First-principles data

Calculations on p-type conduction in FePSe (space group P21/c, monoclinic) with r²SCAN + spin-orbit coupling (remark: The undoped crystal's own electrons and holes change the coefficient by 10 μV/K or more up to 10¹⁸ per cm³ at 300 K, up to 10²⁰ at 600 K and up to 10²⁰ at 900 K, and the second set's often at heavier doping and lower temperature too. Those values, of which some even have their sign reversed, hang on the gap, and on giving electrons and holes the same relaxation time. r2SCAN usually makes a gap too narrow. HSE06 gives these bands a gap of 0.94 eV) yield an absolute Seebeck coefficient S(T = 600 K) at doping level N = 1e+18 cm⁻³ of 41 μV K⁻¹, an absolute Seebeck coefficient S(T = 600 K) at doping level N = 1e+19 cm⁻³ of 152 μV K⁻¹, an absolute Seebeck coefficient S(T = 600 K) at doping level N = 1e+20 cm⁻³ of 266 μV K⁻¹ and an absolute Seebeck coefficient S(T = 600 K) at doping level N = 1e+21 cm⁻³ of 138 μV K⁻¹.

Calculations on n-type carriers in double perovskite strontium aluminum niobate with r²SCAN + spin-orbit coupling yield an absolute Seebeck coefficient S(T = 600 K) at doping level N = 1e+18 cm⁻³ of -743 μV K⁻¹, an absolute Seebeck coefficient S(T = 600 K) at doping level N = 1e+19 cm⁻³ of -545 μV K⁻¹, an absolute Seebeck coefficient S(T = 600 K) at doping level N = 1e+20 cm⁻³ of -350 μV K⁻¹ and an absolute Seebeck coefficient S(T = 600 K) at doping level N = 1e+21 cm⁻³ of -172 μV K⁻¹.